Simulation summary

## WHf2VC4 in Pmmm
MACE-MPA-0 (machine-learned potential) results
cell volume V (Z = 1): 89.07 Å³

## NiPtO4H2 in Fdd2
r²SCAN+U results
cell volume V: 529.3 Å³
number of atoms in the cell: 64